DFT results

* BaSr2CaSb2O [I4mm]: r2SCAN+rVV10 vibrational free energy at 50 K 25 meV per atom, vibrational free energy at 100 K 19 meV per atom, vibrational free energy at 200 K -6 meV per atom, vibrational free energy at 298 K -42 meV per atom, vibrational free energy at 600 K -195 meV per atom, vibrational free energy at 1000 K -458 meV per atom
* cubic Hg2Sb2O7 [No. 227]: r2SCAN meta-GGA vibrational free energy at 50 K 62 meV per atom, vibrational free energy at 100 K 60 meV per atom, vibrational free energy at 200 K 48 meV per atom, vibrational free energy at 298 K 29 meV per atom, vibrational free energy at 600 K -67 meV per atom, vibrational free energy at 1000 K -250 meV per atom
* rhombohedral calcium magnesium telluride (CaMgTe2) [No. 166]: r2SCAN+rVV10 vibrational free energy at 50 K 23 meV per atom, vibrational free energy at 100 K 18 meV per atom, vibrational free energy at 200 K -7 meV per atom, vibrational free energy at 298 K -43 meV per atom, vibrational free energy at 600 K -197 meV per atom, vibrational free energy at 1000 K -460 meV per atom
* RbAuO [I4/mmm]: r2SCAN meta-GGA vibrational free energy at 50 K 35 meV per atom, vibrational free energy at 100 K 28 meV per atom, vibrational free energy at 200 K 3 meV per atom, vibrational free energy at 298 K -31 meV per atom, vibrational free energy at 600 K -179 meV per atom, vibrational free energy at 1000 K -434 meV per atom
* orthorhombic SbOF3 [No. 19]: r2SCAN meta-GGA vibrational free energy at 50 K 62 meV per atom, vibrational free energy at 100 K 59 meV per atom, vibrational free energy at 200 K 48 meV per atom, vibrational free energy at 298 K 28 meV per atom, vibrational free energy at 600 K -69 meV per atom, vibrational free energy at 1000 K -253 meV per atom
* trigonal silver magnesium rhodium fluoride (AgMgRhF6) [No. 163]: r2SCAN meta-GGA vibrational free energy at 50 K 52 meV per atom, vibrational free energy at 100 K 50 meV per atom, vibrational free energy at 200 K 36 meV per atom, vibrational free energy at 298 K 15 meV per atom, vibrational free energy at 600 K -90 meV per atom, vibrational free energy at 1000 K -287 meV per atom
* monoclinic Hg2As3Br [No. 15]: r2SCAN+rVV10 vibrational free energy at 50 K 21 meV per atom, vibrational free energy at 100 K 13 meV per atom, vibrational free energy at 200 K -16 meV per atom, vibrational free energy at 298 K -57 meV per atom, vibrational free energy at 600 K -226 meV per atom, vibrational free energy at 1000 K -509 meV per atom
* monoclinic sodium iron sulfide (Na3FeS3) [No. 14]: r2SCAN meta-GGA vibrational free energy at 50 K 33 meV per atom, vibrational free energy at 100 K 30 meV per atom, vibrational free energy at 200 K 11 meV per atom, vibrational free energy at 298 K -17 meV per atom, vibrational free energy at 600 K -148 meV per atom, vibrational free energy at 1000 K -380 meV per atom
* tetragonal SrTe3O8 [No. 84]: r2SCAN meta-GGA vibrational free energy at 50 K 65 meV per atom, vibrational free energy at 100 K 63 meV per atom, vibrational free energy at 200 K 53 meV per atom, vibrational free energy at 298 K 35 meV per atom, vibrational free energy at 600 K -55 meV per atom, vibrational free energy at 1000 K -230 meV per atom
* monoclinic CoTi2O2(PO4)2 [No. 14]: r2SCAN+U vibrational free energy at 50 K 89 meV per atom, vibrational free energy at 100 K 88 meV per atom, vibrational free energy at 200 K 81 meV per atom, vibrational free energy at 298 K 69 meV per atom, vibrational free energy at 600 K -2 meV per atom, vibrational free energy at 1000 K -148 meV per atom
* rhombohedral K3SbSe4 [No. 161]: r2SCAN+rVV10 vibrational free energy at 50 K 21 meV per atom, vibrational free energy at 100 K 13 meV per atom, vibrational free energy at 200 K -15 meV per atom, vibrational free energy at 298 K -54 meV per atom, vibrational free energy at 600 K -220 meV per atom, vibrational free energy at 1000 K -500 meV per atom
* rhombohedral ordered ZnSe0.5S0.5 [No. 160]: r2SCAN meta-GGA vibrational free energy at 50 K 33 meV per atom, vibrational free energy at 100 K 29 meV per atom, vibrational free energy at 200 K 11 meV per atom, vibrational free energy at 298 K -18 meV per atom, vibrational free energy at 600 K -149 meV per atom, vibrational free energy at 1000 K -382 meV per atom